First-principles data

Calculations on the indium gold iodide InAuI2 (No. 12) with PBEsol+D3(BJ) yield a unit-cell volume (Z = 2) of 274.1 Å³.